Computed values

La₄Ac₂O₆Te₃ (space group #139), temperature: 300 by r²SCAN => phonon mean free path at 50% cumulative lattice thermal conductivity at room temperature (BTE, r2SCAN) 21.9 nm